Calculations on Nd2BiO (P4/nmm) with r²SCAN yield a phonon-limited resistivity along the most conductive direction at 300 K of 32.53 μΩ·cm, a ratio of the largest to the smallest principal resistivity of 13.85, a phonon contribution to the resistivity at 77 K (Ziman formula, r2SCAN meta-GGA) of 8.76 μΩ·cm, a temperature coefficient of resistivity (TCR) due to electron-phonon scattering at 300 K, calculated with r2SCAN of 0.361 % per K, a τ_Drude (300 K, r2SCAN) of 8.8 fs and a plasma energy ħω_p (r2SCAN) of 3.44 eV.